Computed values

r²SCANh, of the electrons alone, at long wavelengths gives double perovskite Ca2InTaO6 an optical anisotropy Δn of 0.020 and a refractive index n of 1.993.
DD-r²SCANH with spin-orbit coupling gives As1 In1 Te1 Zn1 (No. 31) a calculated bandgap energy of 1.16 eV.
r²SCAN shifted to the HSE06 gap gives T-yttrium tantalate (No. 88) an absorption threshold for vertical transitions at α = 1 μm⁻¹ of 6.38 eV, a calculated absorption onset relative to the band gap of 0.29 eV, an absorption threshold for vertical transitions at α = 10 μm⁻¹ of 6.46 eV, a coefficient of direct absorption for 589 nm light of 0.00 per μm and an ideal solar cell efficiency for a 0.5 μm thick absorber with direct absorption only of 0.0 %.
r²SCAN gives LaNbO4 (I41/a) an energy above the ground-state hull of 0.0 meV/atom, an E_coh of 7.05 eV per atom and a ρ_calc of 5.78 g/cm3. Experiment gives LaNbO4 (monoclinic, C2/c) a density of 5.906 g/cm³ (powder, X-ray density, XRD unit cell).
r²SCAN, with faces that a learned potential relaxed and DFT didn't predicts that C1 Mn5 Si3 (No. 193) has a formation energy of a 5 nm nanoparticle from MLIP-relaxed slabs (no DFT relaxation) of -0.066 eV per atom.
LAK gives Re3S4Se2 (P3m1) (remark: doubtful: it includes the strain energy of another functional's geometry) an enthalpy of formation of -0.23 eV per atom.
r²SCAN+rVV10 predicts that Nb1 Pt1 Te5 (No. 63) has a reflectivity at 450 nm of 42 %, a reflectivity at 550 nm of 45 %, a reflectivity at 633 nm of 43 % and a reflectivity at 650 nm of 44 %.
PET-OMat-S (machine-learned potential) predicts that Co5 Pt1 Ti1 W1 (No. 25) has a lowest optical phonon frequency at Γ (imaginary shown as negative) of 112.3 1/cm.